Calculated properties

Fe₂Si (P3̄m1), Si 2p level, reference: silicon, in space group 227
functional: r²SCAN
binding energy from the Fermi level: 99.47 eV
binding energy shift: 0.68 eV
initial state part of the shift: 0.71 eV
screening part of the shift: -0.03 eV

In₈Au₃Ag (P422)
functional: PET-OMat-S (machine-learned potential)
volume: 23.4 Å³/atom

Tl₄Pd₁₁CoH₄ (I4/mmm), spin-restricted
functional: r²SCAN
volume: 13.5 Å³/atom

Al₂ZnAg (R3̄m)
functional: r²SCAN
phonon energy below which half of the resistivity at 77 K lies: 11 meV